DFT results

Compound & Symmetry & Functional & Remark & Result \\
\hline
FeMnSi$_2$ & P2$_1$ & r²SCAN+DMFT at 600 K with a fixed double counting, paramagnetic, with an assumed rate for phonons & with mostly assumed scattering & ρ$_{DMFT}$(600 K) 202 μΩ-cm \\
C36 Fe$_2$Zr & - & r²SCAN+DMFT at 600 K with a fixed double counting, paramagnetic, with an assumed rate for phonons & - & ρ$_{DMFT}$(600 K) 120 μΩ-cm \\
Mn6AlSi & P4/mmm & r²SCAN+DMFT at 600 K with a fixed double counting, paramagnetic, with an assumed rate for phonons & - & ρ$_{DMFT}$(600 K) 124 μΩ-cm; thermopower S (DMFT, PM phase, 600 K) 6 μV/K \\